CuGa<sub>6</sub> (space group Cmcm, no. 63) / r2SCAN meta-GGA / cell volume V: 478.2 Å³ / number of atoms in the cell: 28 / volume per atom: 17.08 Å³